We ran r²SCAN+U shifted to the HSE06 gap on manganese fluoride (MnF3) (Pbam, #55) and found that its zero-frequency electronic refractive index is 1.72, its high-frequency dielectric constant is 2.96, its real refractive index (589 nm) is 1.83, its Δn (long-wavelength limit) is 0.093, its birefringence at a wavelength of 589 nm is 0.124 and its energy at which direct absorption first reaches 1 per micrometre is 3.32 eV.
When Rb2Cr2US6 (C2/m) is calculated with r²SCAN+rVV10, the 300 K effective density of valence-band states NV is 5.5e+20 per cm³, the E(VB) − E(VB−1) in the spin channel of the valence-band maximum is 0.00 eV and the depth of the opposite-spin valence-band top below the VBM is 1.36 eV.
We ran DFT (r2SCAN) on Ca2YCu2Si2Se (R-3m, #166) and found that its V/N is 21 Å3/atom.
When monoclinic FeNbO4 (P2/c, #13) is calculated with hybrid DFT (HSE06), the max. abs. magnetic moment per Fe atom (within atomic spheres) is 4.03 Bohr magnetons and the max. abs. magnetic moment per O atom (within atomic spheres) is 0.14 Bohr magnetons.
When the (111) surface of NiRhAs (P4/nmm) (ending in As over Rh) is calculated with DFT (r2SCAN), the As surface-atom displacement along the outward normal, referenced to the slab center is -0.07 Å.
When TlCu(CO3)(OH) (P63/m, #176) is calculated with r²SCAN+U+rVV10, the computed E_gap is 2.2 eV.
When Sc2CrHfS6 (R3) is calculated with DFT (r2SCAN), the absolute value of the spin moment μS at the Cr site (SOC included) is 3.30 Bohr magnetons.
When CaZnGeO4 (Cmcm, #63) (at 600 K) is calculated with DFT (r2SCAN), the lattice thermal conductivity along the a axis within a single 100 nm grain is 3.4 W/(m K), the intragrain lattice thermal conductivity along b for a grain size of 100 nm is 3.1 W/(m K) and the lattice thermal conductivity κL of an individual 100 nm crystallite along the c axis is 7.1 W/(m K).
When gadolinium scandium oxide (Gd3ScO6) (R-3, #148) is calculated with DFT (r2SCAN), the E(VB) − E(VB−1) in the spin channel of the valence-band maximum is 0.00 eV.
We ran r²SCAN+rVV10 on C26H31NO3 (P1, #1) and found that its incompressibility is 13 GPa.
We ran vdW-DF3-opt1 on a (0001) surface slab of MoRu2 intermetallic (about 13 Å thick) and found that its WF is 4.9 eV.
When amorphous Zr50Pt30Cu12B8 is calculated with DFT (r2SCAN) (remark: a learned potential made the glass), the gravimetric density is 10.290 g/cm^3, the mean coordination number is 11.757, the average bond distance is 2.935 Å and the formation energy E_f is -0.641 eV atom⁻¹.